Simulation summary

formula  system  method  remark  net spin moment (charge +4) [μB]
ferroelectric orthorhombic hafnium oxide  (N_{O} + N_{O}) complex  HSE06  N_O–N_O(+4) may not be converged  0